Crystal, Space group, Theory, HSE06 band gap reduction due to spin-orbit coupling [eV]
LaTl2Bi2, Cmcm, HSE06 with spin-orbit coupling, 0.00